With r2SCAN+rVV10, we obtain for C19H17N [P2_1, no. 4] a V_zz at the N nucleus of -9.33 ×10²¹ V/m², an EFG asymmetry parameter η at the N site of 0.31, an abs(C_Q) for N of 4.61 MHz and a highest zero-field quadrupole resonance frequency of the N nuclei of 3.81 MHz.
With DFT (r2SCAN), we obtain for CaLu2O4 [Cmcm] a V_zz at the Ca nucleus of 3.72 ×10²¹ V/m², an EFG asymmetry parameter η at the Ca site of 0.48, an abs(C_Q) for Ca of 3.67 MHz, a highest zero-field quadrupole resonance frequency of the Ca nuclei of 0.767 MHz, a V_zz at the Lu nucleus of -13.9 ×10²¹ V/m² and an EFG asymmetry parameter η at the Lu site of 0.70.
With DFT (r2SCAN), we obtain for Ca2MgNiGa6 [P-3m1] a V_zz at the Ga nucleus of -5.60 ×10²¹ V/m², an EFG asymmetry parameter η at the Ga site of 0.32, an abs(C_Q) for Ga of 23.2 MHz and a highest zero-field quadrupole resonance frequency of the Ga nuclei of 11.8 MHz.
Calculations on Li4Sn3S8 [R-3m, no. 166] with DFT (r2SCAN) yield a V_zz at the Sn nucleus of 6.17 ×10²¹ V/m² and an EFG asymmetry parameter η at the Sn site of 0.02.
Calculations on AuRhCl4 [C2/c, no. 15] with r2SCAN+rVV10 yield a V_zz at the Rh nucleus of 2.60 ×10²¹ V/m² and an EFG asymmetry parameter η at the Rh site of 0.10.
With r2SCAN+U, we obtain for YbCrTeO6 [P-31c, no. 163] a V_zz at the O nucleus of 9.93 ×10²¹ V/m², an EFG asymmetry parameter η at the O site of 0.76, an abs(C_Q) for O of 6.15 MHz and a highest zero-field quadrupole resonance frequency of the O nuclei of 1.69 MHz.
Calculations on LiRuAs [P4/nmm, no. 129] with DFT (r2SCAN) yield a V_zz at the Li nucleus of -0.12 ×10²¹ V/m², an EFG asymmetry parameter η at the Li site of 0.00, an abs(C_Q) for Li of 0.117 MHz, a highest zero-field quadrupole resonance frequency of the Li nuclei of 0.059 MHz, a V_zz at the Ru nucleus of 4.73 ×10²¹ V/m² and an EFG asymmetry parameter η at the Ru site of 0.00.
Calculations on Li4AgGe [Cmcm, no. 63] with DFT (r2SCAN) yield a V_zz at the Ag nucleus of -7.24 ×10²¹ V/m², an EFG asymmetry parameter η at the Ag site of 0.59, a V_zz at the Ge nucleus of 6.57 ×10²¹ V/m², an EFG asymmetry parameter η at the Ge site of 0.26, an abs(C_Q) for Ge of 31.1 MHz and a highest zero-field quadrupole resonance frequency of the Ge nuclei of 5.16 MHz.
With r2SCAN+rVV10, we obtain for Rb2LiPaTe4 [P2/m, no. 10] a V_zz at the Li nucleus of 0.012 ×10²¹ V/m², an EFG asymmetry parameter η at the Li site of 0.25, an abs(C_Q) for Li of 0.012 MHz, a highest zero-field quadrupole resonance frequency of the Li nuclei of 0.006 MHz, a V_zz at the Pa nucleus of -23.3 ×10²¹ V/m² and an EFG asymmetry parameter η at the Pa site of 0.57.
With r2SCAN+rVV10, we obtain for NaCaLaCl6 [P-31c, no. 163] a V_zz at the Cl nucleus of -3.81 ×10²¹ V/m², an EFG asymmetry parameter η at the Cl site of 0.32, an abs(C_Q) for Cl of 7.53 MHz and a highest zero-field quadrupole resonance frequency of the Cl nuclei of 3.83 MHz.
Calculations on Sr7PoBr12 [R-3, no. 148] with r2SCAN+rVV10 yield a V_zz at the Po nucleus of 1.08 ×10²¹ V/m² and an EFG asymmetry parameter η at the Po site of 0.00.
Calculations on La3CoGa5 [P-62m, no. 189] with DFT (r2SCAN) yield a V_zz at the La nucleus of 7.51 ×10²¹ V/m², an EFG asymmetry parameter η at the La site of 0.47, an abs(C_Q) for La of 37.4 MHz, a highest zero-field quadrupole resonance frequency of the La nuclei of 7.83 MHz, a V_zz at the Co nucleus of 1.88 ×10²¹ V/m² and an EFG asymmetry parameter η at the Co site of 0.00.
With DFT (r2SCAN), we obtain for Ca3Ni2Zn4 [C2/m] a V_zz at the Ni nucleus of -1.85 ×10²¹ V/m², an EFG asymmetry parameter η at the Ni site of 0.12, an abs(C_Q) for Ni of 7.26 MHz and a highest zero-field quadrupole resonance frequency of the Ni nuclei of 3.64 MHz.
Calculations on ScCrSi [Pnma, no. 62] with DFT (r2SCAN) yield a V_zz at the Sc nucleus of -0.68 ×10²¹ V/m², an EFG asymmetry parameter η at the Sc site of 0.21, an abs(C_Q) for Sc of 3.62 MHz, a highest zero-field quadrupole resonance frequency of the Sc nuclei of 0.771 MHz, a V_zz at the Cr nucleus of 0.75 ×10²¹ V/m² and an EFG asymmetry parameter η at the Cr site of 0.54.
Calculations on Co6Pt12Cu [R-3, no. 148] with DFT (r2SCAN) yield a V_zz at the Co nucleus of 4.74 ×10²¹ V/m², an abs(C_Q) for Co of 48.2 MHz, a highest zero-field quadrupole resonance frequency of the Co nuclei of 10.2 MHz, a V_zz at the Cu nucleus of -0.73 ×10²¹ V/m² and an EFG asymmetry parameter η at the Cu site of 0.00.
With r2SCAN+rVV10, we obtain for Ba2SrB2S6 [C2/m, no. 12] a V_zz at the Ba nucleus of 5.11 ×10²¹ V/m², an EFG asymmetry parameter η at the Ba site of 0.02, an abs(C_Q) for Ba of 29.2 MHz, a highest zero-field quadrupole resonance frequency of the Ba nuclei of 14.6 MHz, a V_zz at the Sr nucleus of -5.50 ×10²¹ V/m² and an EFG asymmetry parameter η at the Sr site of 0.49.
Calculations on YScTa2Ge2 [P4mm, no. 99] with DFT (r2SCAN) yield a V_zz at the Ta nucleus of 8.17 ×10²¹ V/m², an EFG asymmetry parameter η at the Ta site of 0.13, an abs(C_Q) for Ta of 626 MHz and a highest zero-field quadrupole resonance frequency of the Ta nuclei of 134 MHz.
Calculations on Au2P2S6 [C2/m, no. 12] with r2SCAN+rVV10 yield a V_zz at the P nucleus of 2.72 ×10²¹ V/m² and an EFG asymmetry parameter η at the P site of 0.23.
With r2SCAN+rVV10, we obtain for BaCeNiSe4 [P2_1/m, no. 11] a V_zz at the Ba nucleus of 6.11 ×10²¹ V/m², an EFG asymmetry parameter η at the Ba site of 0.50, an abs(C_Q) for Ba of 34.9 MHz, a highest zero-field quadrupole resonance frequency of the Ba nuclei of 18.1 MHz, a V_zz at the Ni nucleus of 7.86 ×10²¹ V/m² and an EFG asymmetry parameter η at the Ni site of 0.42.
Calculations on Sr3Ag2In [P4/mmm, no. 123] with DFT (r2SCAN) yield a V_zz at the In nucleus of -13.0 ×10²¹ V/m², an EFG asymmetry parameter η at the In site of 0.00, an abs(C_Q) for In of 242 MHz and a highest zero-field quadrupole resonance frequency of the In nuclei of 40.4 MHz.
Calculations on FrKF4 [C2/c, no. 15] with DFT (r2SCAN) yield a V_zz at the Fr nucleus of -18.7 ×10²¹ V/m², an EFG asymmetry parameter η at the Fr site of 0.56, a V_zz at the K nucleus of 2.03 ×10²¹ V/m², an EFG asymmetry parameter η at the K site of 0.96, an abs(C_Q) for K of 2.96 MHz and a highest zero-field quadrupole resonance frequency of the K nuclei of 1.69 MHz.
With r2SCAN+U, we obtain for FeNbMoO6 [P4_2nm, no. 102] a V_zz at the Fe nucleus of 14.5 ×10²¹ V/m², an EFG asymmetry parameter η at the Fe site of 0.31, a V_zz at the Nb nucleus of -11.3 ×10²¹ V/m², an EFG asymmetry parameter η at the Nb site of 0.58, an abs(C_Q) for Nb of 87.4 MHz and a highest zero-field quadrupole resonance frequency of the Nb nuclei of 14.2 MHz.
Calculations on Sr11InSb9 [Iba2, no. 45] with r2SCAN+rVV10 yield a V_zz at the In nucleus of -5.49 ×10²¹ V/m², an EFG asymmetry parameter η at the In site of 0.72, an abs(C_Q) for In of 102 MHz and a highest zero-field quadrupole resonance frequency of the In nuclei of 16.3 MHz.
With DFT (r2SCAN), we obtain for Na3Sc2InSe6 [C2/m, no. 12] a V_zz at the Sc nucleus of 0.033 ×10²¹ V/m², an EFG asymmetry parameter η at the Sc site of 0.94, an abs(C_Q) for Sc of 0.178 MHz, a highest zero-field quadrupole resonance frequency of the Sc nuclei of 0.035 MHz, a V_zz at the In nucleus of -0.30 ×10²¹ V/m² and an EFG asymmetry parameter η at the In site of 0.04.